β-Zr2N2S(0001) deposited on zircon-type YVO4(100) was studied in r2SCAN+rVV10 with HSE06 band edges, where its VBO (Zr2N2S relative to YVO4) equals 3.11 eV and its CBO (Zr2N2S relative to YVO4) equals 0.0904 eV. Within r2SCAN+rVV10, cubic HfN(100) on orthorhombic CaCl2(100) is found to have a shortest interfacial contact distance of 2.66 Å and an interface dipole of -2.02 eV. MnZr(AsO4)2 (space group I-4m2) (at 600 K) was studied in r2SCAN+U, where its ω at 50% κph accumulation equals 81 cm^-1 and its ω at 90% κph accumulation equals 225 cm^-1. La3NSe3 (space group P21/c, No. 14) was studied in r2SCAN+rVV10 shifted to the HSE06 gap, where its theoretical absorption onset energy minus bandgap equals 0.43 eV, its photon energy at which the direct absorption coefficient reaches 10 μm⁻¹ equals 3.18 eV, its α_direct at λ = 589 nm equals 0.00 per μm and its ideal solar cell efficiency η (thickness L = 0.5 μm, direct absorption) equals 11.3 %.